DFT results

Calculations on a V_{O} center in alpha-quartz silica with HSE06 yield a magnetic moment (q = +2) of 0 μB, a magnetic moment (q = 0) of 0 μB and a magnetic moment (q = -1) of 1 μB.